Calculated properties

crystal & space group & functional & result \\
\hline
Mg$_2$RhPt$_2$ & I4/mmm & GGA-PBEsol & unit cell volume 150.5 Å³; number of formula units Z 2; volume per atom 15.05 Å³ \\
HfSe3 & P21/m & r²SCAN+rVV10 & volume of the unit cell 188.9 Å³; number of formula units Z 2 \\